DFT results

At the r²SCAN level, Si₀.₇Ta₀.₃O₂.₁₅ on an AlGaAs₂ substrate (remark: a learned potential made the glass; this method failed its lab check) shows a dielectric layer mass density of 3.648 g/cm³ and an insulator ε∞ of 2.543.
According to r²SCAN, amorphous Ge0.9Zr0.1O2 on 4H-SiC (remark: a learned potential made the glass) has a dielectric layer mass density of 3.614 g/cm³ and an insulator ε∞ of 2.650.